r2SCAN predicts that Cu<sub>2</sub>Au<sub>5</sub>Al (Pbam) has an Au–Al nearest-neighbor distance of 2.61 Å and a Cu–Au nearest-neighbor distance of 2.70 Å.